Calculated properties

Q: What does r²SCAN give for Sr₃InN₃ in #176?
A: The density of states effective mass for electrons is 0.23 m_0, the effective density of states in the conduction band at 300 K is 2.7e+18 per cm³, the ΔE to next CB is 1.28 eV, the effective hole mass is 1.4 m_0, the valence band DOS mass is 4.9 m_0 and the effective density of states for holes at T = 300 K is 2.7e+20 per cm³.

Q: What does r2SCAN-L give for ZrNi₂Si₂ in #139?
A: The D(E) averaged from about 0.4 eV below to about 0.4 eV above EF is 0.599 states/eV per atom.

Task: estimate the r²SCAN result for Ba2SrCu3F14 in C2/c.
Answer: density of states effective mass for electrons 12 m_0, effective density of states in the conduction band at 300 K 1.1e+21 per cm³, splitting between the lowest CB and the next like-spin CB 0.00 eV, valence band DOS mass 18 m_0, effective density of states for holes at T = 300 K 1.9e+21 per cm³ and VB1–VB2 splitting in the spin channel of the VBM 0.00 eV

Q: What does r²SCAN give for IrSi₃As₃ in #4?
A: The incompressibility is 115 GPa.

Task: estimate the r²SCAN result for Ba₃Rh₂Al₃ in #62.
Answer: PDOS(EF) of barium 5d orbitals per eV per atom of Ba 0.54, PDOS(EF) of rhodium 4d orbitals per eV per atom of Rh 0.31 and PDOS(EF) of aluminum 3p orbitals per eV per atom of Al 0.45

Task: estimate the MACE-MPA-0 (machine-learned potential) result for ScZr2Au3Al3 in Amm2 (+1% biaxial strain in the (001) plane).
Answer: energy relative to the unstrained structure 1.929 meV per atom and direction-averaged in-plane stress σip (positive for tension) 1.639 GPa

Q: What does HSE06 give for antimony-site silicon in GaSb (remark: shallow levels aren't counted)?
A: The charge state stable across the entire band gap is -1 e.

Q: What does r²SCAN give for CaIrSn₅ in #123?
A: The interband part of Im ε(ω) at a photon energy of 0.5 eV is 71, the interband part of Im ε(ω) at a photon energy of 0.75 eV is 58, the interband part of Im ε(ω) at a photon energy of 1 eV is 47, the interband part of Im ε(ω) at a photon energy of 1.25 eV is 35, the interband part of Im ε(ω) at a photon energy of 1.5 eV is 30 and the interband part of Im ε(ω) at a photon energy of 2 eV is 27.

Q: What does r²SCAN give for CuNbO3 in P21/c?
A: The Frohlich constant for electrons is 1.60, the electron polaron binding energy is 105 meV, the conduction-band polaron mass is 1.7 m_0, the Fröhlich electron-phonon coupling parameter for holes is 2.70, the polaron binding energy Ep (holes) is 178 meV and the hole polaron effective mass is 6.5 m_0.

Task: estimate the r²SCAN result for Hf₅MoZn₄ in #123 (remark: metallic, and in good metals electrons carry most of the heat).
Answer: ratio of bulk modulus to shear modulus 2.14, longitudinal sound velocity vL 4.26 km/s, vt 2.28 km/s, average sound velocity 2.55 km/s, characteristic Debye temperature Θ 290 K and minimum lattice thermal conductivity 0.72 W/mK

Q: What does r²SCAN give for TmPtGa in #62?
A: The Fermi-level DOS including spin-orbit effects is 0.41 per eV per atom.

Task: estimate the r2SCAN+U result for ErMn2O5 in Pbam (remark: without LO-TO splitting).
Answer: maximum zone-center phonon frequency (no LO-TO splitting) 726 1/cm

Task: estimate the r²SCAN result for Li2O2 in P-6m2 (at 300 K).
Answer: median mean free path of heat carriers 4.2 nm, thermal-conductivity-weighted median phonon group velocity 6.6 km/s and median phonon scattering time for heat-carrying modes 0.70 ps

Task: estimate the r2SCAN and HSE06 result for BaAg₂ZnF₈ in #2.
Answer: highest longitudinal-optic (LO) polar mode frequency 516 1/cm

Q: What does r²SCAN give for ordered Hf₀.₅Ti₀.₅O₂ in #2 (at 600 K)?
A: The median mean free path of heat carriers is 8.9 nm, the thermal-conductivity-weighted median phonon group velocity is 2.9 km/s and the median phonon scattering time for heat-carrying modes is 2.7 ps.

Task: estimate the N12 result for SrCaMgH6 in P3m1.
Answer: θD from the mean sound velocity 588.7 K

Task: estimate the r²SCAN result for K2GeF6 in P63mc.
Answer: lattice vibrational free energy at 50 K 50 meV per atom, lattice vibrational free energy at 100 K 46 meV per atom, lattice vibrational free energy at 200 K 31 meV per atom, lattice vibrational free energy at 298 K 6 meV per atom, lattice vibrational free energy at 600 K -107 meV per atom and lattice vibrational free energy at 1000 K -315 meV per atom

Q: What does r2SCAN shifted to the HSE06 gap give for CsK₅Ru₂O₉ in #62?
A: The calculated E_onset − Eg is 0.01 eV, the direct absorption edge (α = 10 μm⁻¹) is 3.60 eV, the direct optical absorption coefficient α at λ = 589 nm is 6.0 per μm and the theoretical maximum power conversion efficiency of a 0.5 μm thick solar cell from direct absorption is 7.9 %.

Q: What does HISS give for NaBiTi₂O₆ in #99?
A: The incompressibility is 72 GPa.

Q: What does rev-vdW-DF2 give for SrCu₄As₂ in #166?
A: The D(E) averaged from about 0.2 eV below to about 0.2 eV above EF is 0.216 states/eV per atom.

Q: What does rev-vdW-DF2 give for 2H-GaS?
A: The density is 3.87 g/cc and the E_compound − E_competing phases is -91 meV per atom.
Measurements on it find a density of 3.86 g/cm³ (hexagonal (lamellar)).

Q: What does PET-OMat-S (machine-learned potential) give for CoCu₃ in #65?
A: The formation energy per atom is 0.12 eV atom⁻¹.

Task: estimate the r²SCAN result for Ru₃PtAl₄ in #166.
Answer: avg. Bader vol. (Ru) 21.5 Å^3, avg. Bader vol. (Pt) 23.3 Å^3 and avg. Bader vol. (Al) 4.8 Å^3

Task: estimate the r2SCAN+U result for BaGd₂CoO₅ in #71.
Answer: per-atom electron population of the occupied Co(3d) states 7.2, barycentre of the filled part of the Co 3d band referenced to the valence band edge Ev -2.87 eV, per-atom electron population of the occupied O(2p) states 5.0 and barycentre of the filled part of the O 2p band referenced to the valence band edge Ev -2.72 eV